Calculated properties

| compound | symmetry | theory | a-axis lattice constant [Å] | cell parameter along the b axis [Å] | c [Å] | theoretical density [g/cm³] | average nearest-neighbor distance [Å] | ∠(a, c) of the conventional cell [degrees] |
|---|---|---|---|---|---|---|---|---|
| In3AlP3Sb | Cm | r2SCAN meta-GGA | 13.93 | 4.205 | 7.309 | 4.615 | 2.512 | 99.91 |